DFT results

With r²SCAN, we obtain for Sc5Au4Ga [P4/mmm] an unscreened Drude ħω_p of 4.58 eV, a minimum unscreened ħω_p over polarizations of 3.76 eV, an energy of the lowest plasmon mode of 12.21 eV, a −ε′/ε″ (633 nm) of 0.20, a fraction of incident sunlight absorbed by an opaque specimen of 44 % and a luminous transmittance T_lum for a 10 nm thin film of 42 %. With r2SCAN with spin–orbit coupling, we obtain for p-type carriers in ordered Ba1.5Sr0.5Sn [Ibam] (remark: The undoped crystal's own electrons and holes change the coefficient by 10 μV/K or more up to 10¹⁸ per cm³ at 300 K, up to 10¹⁹ at 600 K and up to 10²⁰ at 900 K, and the second set's often at heavier doping and lower temperature too. Those values hang on the gap, and on giving electrons and holes the same relaxation time. r2SCAN usually makes a gap too narrow) a Seebeck coefficient at 900 K and a carrier concentration of 1e+20 cm⁻³ of 174 μV K⁻¹ and a Seebeck coefficient at 900 K and a carrier concentration of 1e+21 cm⁻³ of 67 μV K⁻¹. With r2SCAN+rVV10, we obtain for ordered RbBr0.5Cl2.5 [R-3m] a formation energy of -1.28 eV/atom. With r²SCAN, we obtain for a (11-20)-oriented surface of La15Ge9O [P63mc] a surface energy σ of 0.92 J/m^2.